{"compound": "monoclinic Cs3FeI3Br2F", "space_group": "Pc", "method": "r²SCAN+U", "modulus of elasticity in shear [GPa]": 5, "E [GPa]": 13}
{"compound": "triclinic NiV2(PO4)3", "space_group": "P-1", "method": "r²SCAN+U", "modulus of elasticity in shear [GPa]": 59.0, "E [GPa]": 157, "ν": 0.33, "volumetric mass density [g/cm³]": 3.48, "bulk modulus B [GPa]": 149, "A^U": 0.27}
{"compound": "rhombohedral Ba2Pt3O8 (barium platinum oxide)", "space_group": "R-3m", "method": "r2SCAN", "modulus of elasticity in shear [GPa]": 32.9, "E [GPa]": 90.3, "ν": 0.37, "volumetric mass density [g/cm³]": 8.10, "bulk modulus B [GPa]": 115, "A^U": 1.3}
{"compound": "trigonal MnBPO4(OH)2", "space_group": "P3221", "method": "r²SCAN+U", "modulus of elasticity in shear [GPa]": 42.4, "E [GPa]": 110, "ν": 0.29, "volumetric mass density [g/cm³]": 3.03, "bulk modulus B [GPa]": 88.7, "A^U": 0.15}
{"compound": "triclinic CuIn8(PF6)7F6", "space_group": "P1", "method": "r2SCAN", "modulus of elasticity in shear [GPa]": 4, "E [GPa]": 10}
{"compound": "tetragonal La-Au-In compound La5AuIn4", "space_group": "P4/mmm", "method": "r2SCAN", "modulus of elasticity in shear [GPa]": 21.1, "E [GPa]": 55.9, "ν": 0.32, "volumetric mass density [g/cm³]": 7.46, "bulk modulus B [GPa]": 51.8, "A^U": 2.2}
{"compound": "monoclinic Mn-Ni-Zn compound MnNi2Zn2", "space_group": "C2/m", "method": "r2SCAN", "modulus of elasticity in shear [GPa]": 53.0, "E [GPa]": 142, "ν": 0.34, "volumetric mass density [g/cm³]": 8.29, "bulk modulus B [GPa]": 146, "A^U": 4.7}
{"compound": "Cs3ZnBr5", "space_group": "I4/mcm", "method": "r²SCAN+rVV10", "modulus of elasticity in shear [GPa]": 8, "E [GPa]": 21}